{"compound": "cubic Ga2Cd6N", "space_group": "#225", "method": "LDA", "lowest zone-center optical phonon frequency (negative if imaginary) [cm⁻¹]": -31.97}
{"compound": "orthorhombic UTe2Cl", "space_group": "#63", "method": "r2SCAN+rVV10", "Te–Te nearest-neighbor distance [angstrom]": 2.80, "shortest U–Cl distance [angstrom]": 2.89}
{"compound": "BaIn2O4", "space_group": "P21/c", "system": "interstitial O", "method": "r2SCAN with HSE06 band edges", "remark": "further charges may be stable", "FWHM at 300 K of the luminescence from hole capture by a centre of charge -2 [eV]": 0.54}
{"compound": "monoclinic C2H8Cl6CuNZr", "space_group": "#14", "method": "r2SCAN+rVV10", "pressure coefficient of the band gap dE_g/dP [meV/GPa]": 19.3, "theoretical volume deformation potential of the band gap aV [eV]": -0.31, "theoretical rate of change of the minimum vertical gap with the natural logarithm of volume [eV]": -0.22, "B [GPa]": 16.1}